| Formula | Space group | Functional | Result |
|---|---|---|---|
| rhombohedral Pb<sub>4</sub>S<sub>3</sub>Te | R-3m | r²SCAN | cell volume V (hexagonal axes) 684.7 Å³; number of formula units Z 3; volume per atom 28.53 Å³ |
| AuGaHfO3 | P21/c | r²SCAN | cell volume V (Z = 4) 303.8 Å³ |
| trigonal CsKZrF<sub>6</sub> (cesium potassium zirconium fluoride) | P312 | PET-MAD-S 1.6 (machine-learned potential) | cell volume V 207.8 Å³; number of formula units Z 1 |
| orthorhombic Lu<sub>2</sub>InSi<sub>2</sub> (lutetium indium silicide) | Immm | PET-OMat-S (machine-learned potential) | cell volume V (10 atoms) 208.0 Å³ |
| orthorhombic SnSiC<sub>2</sub> | Pmm2 | PET-OMAD-S (machine-learned potential) | cell volume V 61.41 Å³; number of atoms in the cell 4 |
| hexagonal CdHgO<sub>2</sub> (cadmium mercury oxide) | P6<sub>3</sub>/mmc | r²SCAN | cell volume V 131.4 Å³; number of formula units Z 2; volume per atom 16.42 Å³ |
| rhombohedral GeSi<sub>5</sub>C<sub>2</sub> | R3m | r²SCAN | cell volume V (hexagonal axes) 362.2 Å³; number of formula units Z 3 |
| trigonal K<sub>5</sub>Li<sub>5</sub>Sb<sub>2</sub> (potassium lithium antimonide) | P3m1 | r²SCAN | cell volume V 482.4 Å³; number of formula units Z 1 |